Calculated properties

| Crystal | Space group | Functional | Result |
|---|---|---|---|
| GaIn₄As₅ | No. 44 | r2SCAN | volume of the conventional unit cell 545.5 Å³; number of formula units Z 2 |
| Al₃Co₂Ni | No. 123 | HSE06 | volume of the conventional unit cell 68.08 Å³; number of atoms in the cell 6; volume per atom 11.35 Å³ |
| U4O7 | P-43m | r2SCAN | volume of the conventional unit cell (Z = 1) 163.1 Å³ |
| antiperovskite Sr₃SbN | - | r2SCAN | volume of the conventional unit cell 139.4 Å³; number of atoms in the cell 5 |